First-principles data

Compound & Symmetry & Functional & Result \\
\hline
BaCuS$_{3}$Tl & Cmcm & r2SCAN meta-GGA & unit cell volume (24 atoms) 560.4 Å³ \\
MnS$_{3}$Sb & C2/m & DFT-LDA & cell volume (Z = 4) 392.5 Å³; volume per atom 19.63 Å³ \\
TlDy6S4 & C2/m & r2SCAN meta-GGA & volume of the conventional unit cell 526.0 Å³; number of formula units Z 2 \\
silicon dioxide & Pna2$_{1}$ & non-SCC DFTB (tight binding) & volume of the unit cell 167.2 Å³; number of atoms in the cell 12; volume per atom 13.94 Å³ \\
Hf$_{5}$N$_{10}$Sr$_{2}$Th$_{3}$ & C2/m & r2SCAN meta-GGA & unit cell volume (Z = 2) 564.0 Å³ \\
CGe$_{5}$Si$_{10}$ & P3m1 & GGA-PBEsol & conventional cell volume 315.9 Å³; number of atoms in the cell 16 \\
Ge$_{4}$S$_{2}$SeTe & Pmmm & r2SCAN meta-GGA & volume of the conventional unit cell (8 atoms) 177.1 Å³ \\
GeTi$_{2}$ & P6$_{3}$/mmc & GGA-PBEsol & unit cell volume (Z = 2) 91.22 Å³ \\
La$_{3}$Mg$_{2}$O$_{14}$Sb$_{3}$ & Cm & r2SCAN meta-GGA & unit cell volume 577.7 Å³; number of atoms in the cell 44; volume per atom 13.13 Å³ \\
HfNi$_{2}$TiW$_{2}$ & Imm2 & HSE06 hybrid DFT & cell volume V 184.3 Å³; number of formula units Z 2 \\
Al$_{6}$B$_{2}$FeMgO$_{18}$Si$_{2}$ & Pmc2$_{1}$ & r2SCAN+U & volume of the unit cell (Z = 2) 658.2 Å³ \\
Sr2CaGa & P4/mmm & r2SCAN meta-GGA & cell volume 155.3 Å³; number of atoms in the cell 4; volume per atom 38.82 Å³ \\